Calculated properties

crystal & symmetry & case & functional & remark & result \\
\hline
Cu3POSe3 & Cm, No. 8 & nitrogen replacing oxygen, at the allowed chemical potentials that minimize its formation energy & r2SCAN with HSE06 band edges & - & ΔEf(q = 0) with the Fermi energy at the VBM 1.39 eV; ΔEf(q = -1) with the Fermi energy at the VBM 1.45 eV \\
carlfriesite (CaTe3O8) & - & tellurium-site vacancy, Wyckoff position 8f (0.22, 0.09, 0.86), at the chemical potential limit most favorable to the defect & r2SCAN with HSE06 band edges & further charges may be stable & ΔEf(q = -3) with the Fermi energy at the VBM 10.40 eV; ΔEf(q = -4) with the Fermi energy at the VBM 12.22 eV \\
chalcopyrite-type CuPN2 & - & manganese replacing copper, in equilibrium with the host's decomposition products & r2SCAN with HSE06 band edges & - & ΔEf(q = 0) with the Fermi energy at the VBM 1.93 eV; ΔEf(q = -1) with the Fermi energy at the VBM 5.53 eV; ΔEf(q = -2) with the Fermi energy at the VBM 9.22 eV \\
Sb2TeSe2 & R3m, No. 160 & tellurium self-interstitial, at the allowed chemical potentials that minimize its formation energy & r2SCAN+rVV10 with HSE06 band edges & further charges may be stable & ΔEf(q = -2) with the Fermi energy at the VBM 3.31 eV \\
Ag2GaAlTe4 & I-4, No. 82 & thulium replacing silver, 2a site (0, 0, 0), most favorable growth conditions for the defect & r2SCAN+rVV10 with HSE06 band edges & further charges may be stable & ΔEf(q = +2) with the Fermi energy at the VBM 0.86 eV; ΔEf(q = +1) with the Fermi energy at the VBM 2.02 eV; ΔEf(q = 0) with the Fermi energy at the VBM 3.45 eV \\
BiBO3 & P2_1/c, No. 14 & oxygen-site vacancy, 4e position (0.26, 0.02, 0.36), grown under conditions most conducive to this defect & r2SCAN with HSE06 band edges & further charges may be stable & ΔEf(q = +2) with the Fermi energy at the VBM -2.73 eV; ΔEf(q = +1) with the Fermi energy at the VBM 0.09 eV; ΔEf(q = 0) with the Fermi energy at the VBM 2.73 eV; ΔEf(q = -1) with the Fermi energy at the VBM 6.19 eV; ΔEf(q = -2) with the Fermi energy at the VBM 9.21 eV \\
tetragonal KHF2 & - & hydrogen self-interstitial, at the allowed chemical potentials that minimize its formation energy & r2SCAN with HSE06 band edges & - & ΔEf(q = +1) with the Fermi energy at the VBM -3.52 eV; ΔEf(q = 0) with the Fermi energy at the VBM 3.36 eV; ΔEf(q = -1) with the Fermi energy at the VBM 8.58 eV \\
Y2Se3 & Fddd, No. 70 & arsenic replacing selenium, 32h site at (0.12, 0.37, 0.21), under the most favorable growth conditions for the defect & r2SCAN+rVV10 with HSE06 band edges & - & ΔEf(q = +3) with the Fermi energy at the VBM 0.89 eV; ΔEf(q = +2) with the Fermi energy at the VBM 1.29 eV; ΔEf(q = +1) with the Fermi energy at the VBM 1.29 eV; ΔEf(q = 0) with the Fermi energy at the VBM 1.57 eV; ΔEf(q = -1) with the Fermi energy at the VBM 2.46 eV \\
BaSb2Se4 & P2_1/c, No. 14 & tin replacing antimony, 4e position (0.4, 0.03, 0.59), grown under conditions most conducive to this defect & r2SCAN+rVV10 with HSE06 band edges & further charges may be stable & ΔEf(q = +1) with the Fermi energy at the VBM -0.20 eV; ΔEf(q = -1) with the Fermi energy at the VBM 0.82 eV \\
ordered Hg0.5Cd0.5S & Pna2_1, No. 33 & cadmium-site vacancy, at the allowed chemical potentials that minimize its formation energy & r2SCAN+rVV10 with HSE06 band edges & - & ΔEf(q = +4) with the Fermi energy at the VBM 0.49 eV; ΔEf(q = +3) with the Fermi energy at the VBM 0.65 eV; ΔEf(q = +2) with the Fermi energy at the VBM 0.59 eV; ΔEf(q = +1) with the Fermi energy at the VBM 1.30 eV; ΔEf(q = 0) with the Fermi energy at the VBM 1.67 eV; ΔEf(q = -1) with the Fermi energy at the VBM 2.69 eV \\
rutile GeO2 & P4_2/mnm, No. 136 & germanium self-interstitial, at the allowed chemical potentials that minimize its formation energy & r2SCAN with HSE06 band edges & further charges may be stable & ΔEf(q = 0) with the Fermi energy at the VBM 7.79 eV \\
Sr(OH)2 & Pnma, No. 62 & chlorine replacing oxygen, 4c site at fractional coordinates (0.37, 0.25, 0.87), growth optimized for forming this defect & r2SCAN with HSE06 band edges & - & ΔEf(q = +1) with the Fermi energy at the VBM -1.74 eV; ΔEf(q = -1) with the Fermi energy at the VBM 6.69 eV \\
Sc4In2O9 & P-3c1 & interstitial O, in the growth that favours it most & r2SCAN with HSE06 band edges & - & ΔEf(q = +2) with the Fermi energy at the VBM 1.16 eV; ΔEf(q = +1) with the Fermi energy at the VBM 1.52 eV; ΔEf(q = 0) with the Fermi energy at the VBM 2.40 eV; ΔEf(q = -1) with the Fermi energy at the VBM 5.45 eV; ΔEf(q = -2) with the Fermi energy at the VBM 8.03 eV \\
Ta3SBr7 & Cm, No. 8 & oxygen replacing bromine, Wyckoff position 4b at (0.18, 0.25, 0.27), most favourable chemical potential limit for the defect & r2SCAN+rVV10 with HSE06 band edges & - & ΔEf(q = +1) with the Fermi energy at the VBM 0.39 eV; ΔEf(q = 0) with the Fermi energy at the VBM 0.74 eV; ΔEf(q = -1) with the Fermi energy at the VBM 2.00 eV \\
LiPrO2 & P2_1/c, No. 14 & lithium-site vacancy, at the allowed chemical potentials that minimize its formation energy & r2SCAN with HSE06 band edges & further charges may be stable & ΔEf(q = +1) with the Fermi energy at the VBM 1.90 eV; ΔEf(q = 0) with the Fermi energy at the VBM 1.54 eV; ΔEf(q = -1) with the Fermi energy at the VBM 2.31 eV \\
ZnBeSi2N4 & I-4, No. 82 & hydrogen interstitial, at the allowed chemical potentials that minimize its formation energy & r2SCAN with HSE06 band edges & - & ΔEf(q = +1) with the Fermi energy at the VBM -0.75 eV; ΔEf(q = -1) with the Fermi energy at the VBM 6.62 eV \\
wurtzite AlN & P63mc & interstitial N, in the growth that favours it most & r2SCAN with HSE06 band edges & - & ΔEf(q = -3) with the Fermi energy at the VBM 18.91 eV \\
Ba5Si2N6 & P2_12_12_1, No. 19 & nitrogen self-interstitial, in equilibrium with the host's decomposition products & r2SCAN with HSE06 band edges & - & ΔEf(q = -1) with the Fermi energy at the VBM 3.14 eV; ΔEf(q = -2) with the Fermi energy at the VBM 5.84 eV \\
orthorhombic SiP2 & Pbam, No. 55 & silicon-site vacancy, 4h site at (0.19, 0.77, 0.5), under the most favorable growth conditions for the defect & r2SCAN+rVV10 with HSE06 band edges & - & ΔEf(q = +1) with the Fermi energy at the VBM 1.91 eV; ΔEf(q = -1) with the Fermi energy at the VBM 3.23 eV; ΔEf(q = -2) with the Fermi energy at the VBM 5.04 eV \\
MoO3 & Pna2_1, No. 33 & copper interstitial, at the allowed chemical potentials that minimize its formation energy & r2SCAN with HSE06 band edges & further charges may be stable & ΔEf(q = +3) with the Fermi energy at the VBM -5.24 eV; ΔEf(q = +2) with the Fermi energy at the VBM -3.84 eV; ΔEf(q = +1) with the Fermi energy at the VBM -1.45 eV \\
SrMgSbF & P4/nmm, No. 129 & carbon replacing antimony, at the allowed chemical potentials that minimize its formation energy & r2SCAN with HSE06 band edges & - & ΔEf(q = +1) with the Fermi energy at the VBM 2.38 eV; ΔEf(q = 0) with the Fermi energy at the VBM 2.14 eV; ΔEf(q = -1) with the Fermi energy at the VBM 3.10 eV \\
ordered Cd0.875Zn0.125Te & F-43m, No. 216 & tellurium self-interstitial, at the allowed chemical potentials that minimize its formation energy & r2SCAN+rVV10 with HSE06 band edges & - & ΔEf(q = +2) with the Fermi energy at the VBM 1.42 eV; ΔEf(q = +1) with the Fermi energy at the VBM 1.20 eV; ΔEf(q = 0) with the Fermi energy at the VBM 1.51 eV; ΔEf(q = -1) with the Fermi energy at the VBM 3.94 eV; ΔEf(q = -2) with the Fermi energy at the VBM 5.41 eV \\
ordered Cd0.75Zn0.25Te & I-42m, No. 121 & tellurium-on-zinc antisite defect, at the allowed chemical potentials that minimize its formation energy & r2SCAN+rVV10 with HSE06 band edges & further charges may be stable & ΔEf(q = +2) with the Fermi energy at the VBM 0.95 eV; ΔEf(q = +1) with the Fermi energy at the VBM 1.08 eV; ΔEf(q = 0) with the Fermi energy at the VBM 1.57 eV; ΔEf(q = -1) with the Fermi energy at the VBM 2.90 eV; ΔEf(q = -2) with the Fermi energy at the VBM 4.14 eV \\
YWN3 & C2/c, No. 15 & tungsten-site vacancy, at the allowed chemical potentials that minimize its formation energy & r2SCAN with HSE06 band edges & further charges may be stable & ΔEf(q = +4) with the Fermi energy at the VBM 2.29 eV; ΔEf(q = +3) with the Fermi energy at the VBM 2.12 eV; ΔEf(q = +2) with the Fermi energy at the VBM 2.66 eV; ΔEf(q = +1) with the Fermi energy at the VBM 4.35 eV; ΔEf(q = 0) with the Fermi energy at the VBM 5.75 eV; ΔEf(q = -1) with the Fermi energy at the VBM 8.29 eV \\